crystal, space group, theory, energy of formation [eV/atom], observed
Y4Zr3O12, #1, r²SCAN, -3.84, -
In5GaI6, C2/m, r2SCAN+rVV10, -0.43, -
ScRhGaAl4, #123, revTPSS, -0.61, -
BaIrO2, #63, r²SCAN, -1.76, -
CoSeO4·5H2O, P-1, r2SCAN+rVV10, -1.04, -
α-SnS, Pnma, r2SCAN+D3, -0.52, formation enthalpy -100 kJ/mol (298 K)
Nb2W4C3N3, P3m1, TM, -0.44, -
La2NiO4, #138, r2SCAN+U, -3.04, -